First-principles data

Task: estimate the r²SCAN result for Sc6C3S [P21/m].
Answer: minimum Sc–C interatomic distance 2.22 angstrom and minimum Sc–S interatomic distance 2.67 angstrom

Task: estimate the r²SCAN result for GeSi6C [R3m] (+1.6% uniaxial strain along [1-100]).
Answer: atomic volume 18.3 Å³ per atom

Task: estimate the r2SCAN+U+rVV10 result for CrF3·9H2O [R3].
Answer: magnetic moment on the chromium atom 2.43 μ_B

Q: What does r2SCAN+U give for CoAs2O6 [P-31m]?
A: The separation of the two highest valence bands in the VBM spin channel is 0.00 eV.